Calculated properties

With PBEsol, we obtain for NpCs2I6 in Fm-3m a unit cell volume (36 atoms) of 1611 Å³. With r2SCAN+rVV10, we obtain for Zr8CsSi8Sb4Te4 in Cmmm a unit cell volume (50 atoms) of 1184 Å³ and a volume per atom of 23.69 Å³. Calculations on Sc4InGaC2 in P-6m2 with SevenNet-l3i5 (machine-learned potential) yield a cell volume V of 145.1 Å³, a number of formula units Z of 1 and a volume per atom of 18.14 Å³. Calculations on ordered AlAs0.75Sb0.25 in Pmm2 with PET-OMAD-S (machine-learned potential) yield a cell volume (8 atoms) of 194.6 Å³. Calculations on WHo3B7 in Cmcm with r2SCAN yield a volume of the conventional unit cell (Z = 4) of 517.0 Å³. Calculations on ReMn3Ca2O16 in Cm with rVV10 yield a volume of the unit cell (44 atoms) of 657.8 Å³. Calculations on CaSnC2O6 in P21212 with r2SCAN yield a unit-cell volume of 301.6 Å³, a number of atoms in the cell of 20 and a volume per atom of 15.08 Å³. Calculations on Ni2Sr2KO6 in I4/mmm with r2SCAN+U yield a unit-cell volume of 299.4 Å³, a number of atoms in the cell of 22 and a volume per atom of 13.61 Å³. With HSE06+D3, we obtain for In2Te2S3 in C2/m a unit cell volume of 408.6 Å³, a number of formula units Z of 2 and a volume per atom of 29.19 Å³. With PBEsol, we obtain for Au3CdSn in P3m1 a volume of the conventional unit cell of 103.6 Å³ and a number of formula units Z of 1. Calculations on cubic RbPbI3 in Pm-3m with r2SCAN yield a cell volume V (Z = 1) of 254.2 Å³. With PBEsol, we obtain for Co5Ge2Si3 in P4/mmm a cell volume of 110.5 Å³, a number of formula units Z of 1 and a volume per atom of 11.05 Å³.